compound, space group, case, method, remark, result
4H-SiC, "P6₃mc, No. 186", "chlorine at the carbon position, site 2b at 1/3 2/3 0.44", DFT-HSE06, -, free-to-bound emission linewidth at 300 K (hole capture in charge state +2) 0.45 eV
ordered Hf₀.₅Zr₀.₅O₂, "P2₁, No. 4", yttrium at the hafnium position, r²SCAN with HSE06 band edges, -, photoluminescence linewidth at 300 K for recombination of a conduction-band electron with the defect in charge state 0 0.65 eV
Zn3In2Se6, R3, "Mg on In's site, site 3a at 0 0 0.16", r²SCAN+rVV10 with HSE06 band edges, further charges may be stable, photoluminescence linewidth at 300 K for recombination of a conduction-band electron with the defect in charge state 0 0.36 eV
ordered BeTe₀.₅Se₀.₅, "I4̄2d, No. 122", fluorine at the selenium position, r²SCAN with HSE06 band edges, -, free-to-bound emission linewidth at 300 K (hole capture in charge state 0) 0.51 eV